Tl$_2$ZnGeO$_4$ in I$\bar{4}$, tetragonal
functional: r2SCAN
magnetic moment: 0.00 μB per formula unit

KBa$_7$Sr$_7$Gd(O$_2$)$_{16}$ in P1, triclinic
functional: r2SCAN
remark: the magnetic order is undecided
magnetic moment: 7.00 μB per formula unit

Pd$_2$MnNiO$_4$ in C2/m, monoclinic
functional: PBE
remark: another spin order may be lower
magnetic moment: 4.44 μB per formula unit

Au$_2$SnS$_2$ in P2$_1$/c, monoclinic
functional: r2SCAN
magnetic moment: 0.00 μB per formula unit

Mg2AuGa3 in R-3m
functional: r2SCAN
magnetic moment: 0.00 μB per formula unit

K$_6$Mg$_3$As$_4$S$_{13}$ in R3c, rhombohedral
functional: HSE06
magnetic moment: 0.00 μB per formula unit

Ta$_3$Ir$_2$PtAl$_2$Sb in I$\bar{4}$m2, tetragonal
functional: r²SCANh
magnetic moment: 0.00 μB per formula unit

Li$_2$AlMoO$_4$ in P4$_1$22, tetragonal
functional: r²SCAN+U
magnetic moment: 0.00 μB per formula unit

ScMgP$_8$ in P$\bar{1}$, triclinic
functional: r2SCAN
magnetic moment: 0.00 μB per formula unit

Bi$_2$NiO$_6$ in P4$_2$/mnm, tetragonal
functional: r²SCAN+U
magnetic moment: 0.00 μB per formula unit

CuMg$_2$AlSe$_4$ in I$\bar{4}$, tetragonal
functional: HSE06
magnetic moment: 0.00 μB per formula unit

Ba$_7$YbCu$_{16}$O$_{16}$ in I$\bar{4}$2m, tetragonal
functional: r²SCANh
magnetic moment: 0.00 μB per formula unit

Bi$_2$ClF in C2/m, monoclinic
functional: optB86b-vdW
magnetic moment: 0.00 μB per formula unit

NaLuO$_2$ in I4$_1$/amd, tetragonal
functional: HSE06
magnetic moment: 0.00 μB per formula unit

LiNiRhSb in P4/nmm, tetragonal
functional: PBEsol
magnetic moment: 0.00 μB per formula unit

Mo$_2$Ga$_2$C in P6$_3$/mmc, hexagonal
functional: r2SCAN
magnetic moment: 0.00 μB per formula unit

NaLi$_3$Cl$_4$ in Pm$\bar{3}$m, cubic
functional: r2SCAN
magnetic moment: 0.00 μB per formula unit

CoNi2Cu2Al5 in P4mm
functional: r²SCAN+rVV10
remark: another spin order may be lower
magnetic moment: 0.84 μB per formula unit

Fr$_2$Mn$_2$BrCl$_5$ in Amm2, orthorhombic
functional: PBEsol+SOC
remark: not the ground state
magnetic moment: 10.00 μB per formula unit

RbLiMnO2 in C2/m
functional: r2SCAN
magnetic moment: 0.00 μB per formula unit

MnFePt$_6$ in P4/mmm, tetragonal
functional: r2SCAN
magnetic moment: 9.43 μB per formula unit

Ti$_2$TaVO$_8$ in Imm2, orthorhombic
functional: LDA
remark: another spin order may be lower
magnetic moment: 1.98 μB per formula unit

RbAuI$_2$ in P6$_2$22, hexagonal
functional: PBE
magnetic moment: 0.00 μB per formula unit

Na2InPuBr8 in P2/m
functional: r²SCAN+U
magnetic moment: 0.00 μB per formula unit

Zr3SiB5 in P-3m1
functional: r2SCAN
magnetic moment: 0.00 μB per formula unit

LiNO3·3H2O in Cmcm
functional: r²SCAN+D4
magnetic moment: 0.00 μB per formula unit

MgPt2 in I4/mcm
functional: PBE
magnetic moment: 0.00 μB per formula unit

Sc$_3$Sb$_4$ in P4/nmm, tetragonal
functional: r2SCAN
magnetic moment: 0.00 μB per formula unit

Ba$_3$Au$_2$F$_4$ in Cmmm, orthorhombic
functional: r²SCAN+rVV10
magnetic moment: 0.00 μB per formula unit

MoMnB8 in P2/m, #10
functional: PBE
remark: another spin order may be lower
magnetic moment: 0.70 μB per formula unit

Rb$_2$Co$_2$As$_2$O$_7$ in Imm2, orthorhombic
functional: r2SCAN
magnetic moment: 0.00 μB per formula unit

Th$_2$N$_2$S in P$\bar{3}$m1, trigonal
functional: r2SCAN
magnetic moment: 0.00 μB per formula unit